Zr6MnAu (Cmmm) / PET-OMat-S (machine-learned potential) / volume of the conventional unit cell 329.5 Å³ / number of atoms in the cell 16
PbTl4Te3 (I4/mcm, no. 140) / r2SCAN+rVV10 / volume of the conventional unit cell (Z = 4) 1039 Å³
Rh2SrBa3O8 (P-3m1, no. 164) / r2SCAN / volume of the conventional unit cell 241.4 Å³ / number of formula units Z 1
CuAl7 (Fm-3m) / PBEsol / volume of the conventional unit cell 492.5 Å³ / number of formula units Z 4 / volume per atom 15.39 Å³
HgZnTe2 (P3m1) / Stillinger-Weber (force field) / volume of the conventional unit cell (4 atoms) 123.5 Å³
In4CaSrO8 (F-43m, no. 216) / r2SCAN / volume of the conventional unit cell 824.8 Å³ / number of formula units Z 4
WMoGe (P3m1) / PBEsol / volume of the conventional unit cell (3 atoms) 46.21 Å³
SiC4 (R3m, no. 160) / GFN1-xTB (tight binding) / volume of the conventional unit cell (hexagonal axes) 228.5 Å³ / number of formula units Z 6
Cu2LaCaSi4 (Amm2, no. 38) / PET-OMat-S (machine-learned potential) / volume of the conventional unit cell 292.9 Å³ / number of formula units Z 2
Hf2Si (Pnma, no. 62) / r2SCAN / volume of the conventional unit cell (Z = 4) 227.7 Å³
B2 MoW / LDA / volume of the conventional unit cell 30.36 Å³ / number of atoms in the cell 2
TlKF4 (P4/mmm, no. 123) / r2SCAN / volume of the conventional unit cell 90.36 Å³ / number of atoms in the cell 6
Sr2SnSe3F2 (Pnma) / r2SCAN / volume of the conventional unit cell 735.7 Å³ / number of formula units Z 4
HfK4Te3Br2 (Cmcm, no. 63) / r2SCAN+rVV10 / volume of the conventional unit cell 1398 Å³ / number of atoms in the cell 40 / volume per atom 34.94 Å³
WHfO5 (Pmn2_1, no. 31) / PBE / volume of the conventional unit cell 203.4 Å³ / number of formula units Z 2
VNbCN (P-6m2) / PBE / volume of the conventional unit cell 46.80 Å³ / number of atoms in the cell 4